formula  space group  case  functional  mean electron effective mass [electron masses]
Li5CrBr4Cl4  Cmmm, orthorhombic  -  r²SCAN+U  17.00
PdRhF6  P21/c, monoclinic  -  r2SCAN meta-GGA  10.00
YCoH6  R-3m, rhombohedral  -  r2SCAN meta-GGA  0.68
CsReH2Cl8  P-1  -  r²SCAN+rVV10  8.60
AgPbI3  Cmcm, orthorhombic  -  AM05  0.36
ZnGaPS  R3m, rhombohedral  -  r2SCAN meta-GGA  0.36
Al5InP2As4  P3m1, trigonal  -  revTPSS  0.32
ZnRe2N4  P63/mmc, hexagonal  carriers: electrons  HSE06 with spin-orbit coupling where it matters, over all directions  0.39
Y4Zr3O12  P-1, triclinic  -  r2SCAN meta-GGA  1.80
NH4MnPO4·H2O  Pmn21, orthorhombic  -  r²SCAN+U+rVV10  0.48
Mg2PSe  R3m, rhombohedral  -  r2SCAN meta-GGA  0.21
melilite-type La2Be2GeO7  -  -  r2SCAN meta-GGA  0.59